Q: What does r²SCAN+rVV10 give for tin platinum telluride (SnPtTe$_{4}$) (P-3m1)?
A: The unit cell volume is 168.4 Å³ and the number of atoms in the cell is 6.

Task: estimate the r2SCAN meta-GGA result for MnO (F-43m).
Answer: unit cell volume (Z = 4) 108.5 Å³

Q: What does DFT (PBEsol) give for VTl$_{2}$SCl$_{5}$ (I4mm)?
A: The unit cell volume is 431.9 Å³ and the number of formula units Z is 2.

Task: estimate the EAM (force field) result for ZrW4Mo5 (P4/mmm).
Answer: unit cell volume (Z = 1) 165.0 Å³ and volume per atom 16.50 Å³